Computed values

LiAlO2 [No. 115] (element: Li) was studied in r2SCAN, harmonic, where its upper edge divided by lower edge of the lowest-frequency gap in the r2SCAN phonon spectrum (set to 1 without a gap) equals 1, its zero-point vibrational energy (ZPVE) from the r2SCAN meta-GGA equals 89.8 meV/atom, its r2SCAN vibrational entropy at 298 K equals 46.8 J/(mol K), its Li phonon band center from r2SCAN equals 462 cm^-1, its r²SCAN average force constant of lithium equals 92 N/m and its one-dimensional root-mean-square displacement of lithium at 0 K from r2SCAN equals 0.0759 Å. When LiAlO2 (phase not stated) is measured, the standard entropy is 53.35 J/(mol K) (298 K).